Computed values

When Li_i in V2O3(SeO4)2 (space group C2/c) is calculated with r²SCAN with HSE06 band edges, the zero phonon line (hole capture at charge 0) is 2.90 eV, the relaxation energy (hole capture at charge 0) is 0.53 eV, the mean phonon energy (hole capture at charge 0) is 97 meV, the lower bound on the Huang Rhys factor (hole capture at charge 0) is 5.5, the classical barrier to nonradiative capture (hole capture at charge 0) is 2.65 eV and the emission peak if radiative (hole capture at charge 0) is 2.37 eV.

When Al_i in monoclinic hafnium dioxide (space group P21/c) is calculated with r²SCAN with HSE06 band edges (remark: further charges may be stable), the zero phonon line (hole capture at charge +1) is 4.19 eV, the relaxation energy (hole capture at charge +1) is 1.53 eV, the emission peak if radiative (hole capture at charge +1) is 2.66 eV and the emission width at 300 K (hole capture at charge +1) is 0.77 eV.